Q: What does r2SCAN's bands fitted to HSE06's (with spin-orbit coupling) give for La₆MoO₁₂ (R3̄, No. 148)?
A: The bandgap of the input band structure (HSE06 with SOC) is 3.70 eV.

Q: What does r2SCAN's bands fitted to HSE06's (with spin-orbit coupling) give for AgCu₃O₂ (R3̄m, No. 166) (temperature: 900, bands: hse06, carriers: holes, doping: 19)?
A: The bandgap of the input band structure (HSE06 with SOC) is 1.82 eV.

Task: estimate the r2SCAN's bands fitted to HSE06's (with spin-orbit coupling) result for Rb₂SnP₂ (Ibam, No. 72).
Answer: bandgap of the input band structure (HSE06 with SOC) 2.08 eV

Q: What does r2SCAN's bands fitted to HSE06's (with spin-orbit coupling) give for MgZnS2 (Pna21) (temperature: 900, bands: hse06, carriers: electrons, doping: 19)?
A: The bandgap of the input band structure (HSE06 with SOC) is 4.00 eV.

Q: What does r2SCAN's bands fitted to HSE06's (with spin-orbit coupling) give for Pb₂P₂Se₆ (R3̄, No. 148) (temperature: 600, bands: hse06, carriers: holes, doping: 19)?
A: The bandgap of the input band structure (HSE06 with SOC) is 1.79 eV.

Q: What does r2SCAN's bands fitted to HSE06's (with spin-orbit coupling) give for CaCdSeS (P3m1, No. 156)?
A: The bandgap of the input band structure (HSE06 with SOC) is 1.65 eV.

Q: What does r2SCAN's bands fitted to HSE06's (with spin-orbit coupling) give for half-Heusler ZrIrAs (temperature: 300, bands: hse06, carriers: holes, doping: 19)?
A: The bandgap of the input band structure (HSE06 with SOC) is 0.88 eV.

Task: estimate the r2SCAN's bands fitted to HSE06's (with spin-orbit coupling) result for PbSbO2Cl (Cmcm).
Answer: bandgap of the input band structure (HSE06 with SOC) 2.65 eV

Task: estimate the r2SCAN's bands fitted to HSE06's (with spin-orbit coupling) result for FeAsTe (P21/c).
Answer: bandgap of the input band structure (HSE06 with SOC) 1.47 eV